Computed values

With DFT-PBEsol, we obtain for Al3N2As in I-4m2, tetragonal a lowest optical phonon frequency at Γ (imaginary shown as negative) of 130.6 cm⁻¹.

With DFT-r2SCAN, we obtain for Ni24Ge8C in P4/mmm, tetragonal (spin-paired calculation) a mean atomic volume of 11 Å³ per atom.

With r²SCAN+rVV10, we obtain for melt-quenched amorphous 44.4La2O3-42.1TiO2-6Al2O3-7.5HfO2 (mol%) (remark: a learned potential made the glass) a minimum thermal conductivity κ_min at 300 K from the Cahill model of 0.83 W/(m·K), a high-temperature limit of the Cahill-Pohl minimum thermal conductivity of 0.91 W/(m·K), a longitudinal acoustic (LA) sound velocity vLA of 4.84 km s⁻¹ and a S-wave velocity of 2.45 km s⁻¹.

Calculations on Y6IrSe3S2 in C2/m with DFT-r2SCAN yield a mean atomic volume of 23 Å³ per atom.

With DFT-r2SCAN, we obtain for Hf2Co3Ir in R-3m, rhombohedral a reflectance at 450 nm of 57 %, a reflectance at 550 nm of 59 %, a reflectance at 633 nm of 60 % and a reflectance at 650 nm of 60 %.

With DFT-r2SCAN, we obtain for CaNiCuP2 in I-4m2, tetragonal a product of resistivity and electron mean free path along the least favourable axis of 18.0 ×10⁻¹⁶ Ω m².

Calculations on MgCrP2O7 in C2, monoclinic with r²SCAN+U and HSE06 yield a single-crystal elastic constant C44 of 95.5 GPa, a single-crystal elastic constant C55 of 76.0 GPa, a single-crystal elastic constant C66 of 47.5 GPa, a single-crystal elastic constant C15 of 16.5 GPa, a single-crystal elastic constant C25 of 30.3 GPa and a single-crystal elastic constant C35 of 40.9 GPa.

Calculations on FrAlH4 in I41/amd with DFT-r2SCAN yield a distance to the convex hull of 0.0 meV/atom, a crystal density of 3.50 g cm⁻³ and an energy of formation including the spin-orbit interaction of -0.271 eV per atom.

Calculations on 1L-TiS3 contacted by Ti(10-11) with r²SCAN+rVV10 (remark: the sheet didn't stay whole) yield an unrelaxed separation energy per unit area of 7.500 J/m², a vertical distance between the monolayer and the surface of 1.29 Å, a contact work function of 4.195 eV and a vacuum level shift on adding the 2D layer of 0.673 eV.

Calculations on CoCu3Sn4 in P-3m1 with DFT-r2SCAN yield a bulk modulus K of 100 GPa.

Calculations on Bi2O2(TeO3) in Aem2, orthorhombic with r²SCAN+rVV10 yield an rms displacement of Bi along the a axis at 298 K of 0.092 Å, a root-mean-square displacement of bismuth atoms along b at 298 K of 0.098 Å, a Bi c-axis RMS displacement at 298 K of 0.088 Å, an rms displacement of Te along the a axis at 298 K of 0.092 Å, a root-mean-square displacement of tellurium atoms along b at 298 K of 0.090 Å and a Te c-axis RMS displacement at 298 K of 0.091 Å.

With DFT-r2SCAN, we obtain for Y3Rh7Cu2 in R-3m an unscreened Drude ħω_p of 3.06 eV, a minimum unscreened plasma energy over polarizations of 1.79 eV, a lowest plasmon energy of 10.31 eV, a quasi-static Q_LSPR (−ε1/ε2) at 633 nm of 0.38, a solar absorptance of an opaque sample of 33 % and a fraction of daylight transmitted by a 10-nm-thick film of 19 %.

Calculations on L21 MgNi2Sn (111) (Mg-terminated, with Ni beneath) with DFT-r2SCAN yield a vacuum work function of 3.3 eV.

With DFT-r2SCAN, we obtain for SrCaTi2Ge2O10 in P21 an average Bader charge of Sr of 1.65 e, an average Bader charge of Ca of 1.65 e, an average Bader charge of Ti of 2.38 e, an average Bader charge of Ge of 2.45 e and an average Bader charge of O of -1.30 e.

With r²SCAN+rVV10 with HSE06 band edges, we obtain for a RuO2(110) (P42/mnm) contact on CsHgF3(100) (Pm-3m) (remark: this method failed a lab check: a barrier's change between two metals on one substrate) an Ec − EF at the interface of 0.24 eV and an EF − Ev at the interface of 2.10 eV.

Calculations on GaSbO4 in I41md with r²SCAN shifted to the HSE06 gap yield a n∞ of 1.94, a high-frequency dielectric constant ε∞ of 3.76, a RI at 589 nm of 1.97, a zero-frequency electronic birefringence Δn(0) of 0.086, a birefringence at a wavelength of 589 nm of 0.083 and an Abbe number (νd) of 34.